{"formula": "W5B4C3", "sg": "P-6m2", "xc": "DFT (r2SCAN)", "TD-DFT optical penetration depth δp at λ = 30.4 nm [nm]": 18.9, "TD-DFT optical penetration depth δp at λ = 58.4 nm [nm]": 5.3, "reflectance at a wavelength of 30.4 nm from time-dependent density functional theory [%]": 0.54, "reflectance at a wavelength of 58.4 nm from time-dependent density functional theory [%]": 43.6}